Within r2SCAN meta-GGA, Ta2NbC3 (P-3m1, No. 164) is found to have a cell volume V of 67.10 Å³ and a number of atoms in the cell of 6.
NbCsO3 (R3m, No. 160) was studied in MACE-MPA-0 (machine-learned potential), where its unit cell volume (hexagonal axes) equals 239.6 Å³, its number of formula units Z equals 3 and its volume per atom equals 15.98 Å³.
Within DFT-LDA, Mo2RuNb (P4/mmm, No. 123) is found to have a cell volume of 60.17 Å³ and a number of atoms in the cell of 4.
Within vdW-DF3-opt2, SbTe (P-3m1, No. 164) is found to have a volume of the conventional unit cell of 386.5 Å³ and a number of atoms in the cell of 12.
Mg2Cd3SeTe4 (R3m, No. 160) was studied in r2SCAN meta-GGA, where its cell volume (hexagonal axes) equals 999.8 Å³ and its number of formula units Z equals 3.
Within GGA-PBEsol, SnTiO4 (Cmmm, No. 65) is found to have a volume of the unit cell (12 atoms) of 135.5 Å³.
Al2Pt6Ca3 (Im-3m, No. 229) was studied in r2SCAN meta-GGA, where its cell volume V equals 854.5 Å³ and its number of atoms in the cell equals 44.
NbOIBr (C2) was studied in r2SCAN+rVV10, where its volume of the unit cell equals 397.8 Å³, its number of formula units Z equals 4 and its volume per atom equals 24.86 Å³.
Nb4Ti2HfP (Cmcm, No. 63) was studied in r2SCAN meta-GGA, where its unit cell volume equals 555.8 Å³, its number of atoms in the cell equals 32 and its volume per atom equals 17.37 Å³.
Within WC, TlLa2NaSe2S2 (P2/m, No. 10) is found to have a unit cell volume (Z = 1) of 230.1 Å³ and a volume per atom of 28.77 Å³.
Ga2IrCr (Fm-3m, No. 225) was studied in r2SCAN meta-GGA, where its unit-cell volume (Z = 4) equals 224.8 Å³.
Within r2SCAN meta-GGA, Al3Pd3Sc2 (P-4m2, No. 115) is found to have a unit cell volume of 131.5 Å³, a number of formula units Z of 1 and a volume per atom of 16.43 Å³.
Within GGA-PBE, LiZrTa (P63/mmc) is found to have a volume of the unit cell (Z = 2) of 109.0 Å³.
Within r2SCAN meta-GGA, IrMg2 (I4/mmm, No. 139) is found to have a cell volume V of 98.94 Å³ and a number of formula units Z of 2.
Within r2SCAN meta-GGA, CoAs2 (P21/c, No. 14) is found to have a cell volume V (Z = 4) of 184.0 Å³.
RuSi2 (Fm-3m, No. 225) was studied in GGA-PBEsol, where its volume of the unit cell (12 atoms) equals 178.6 Å³.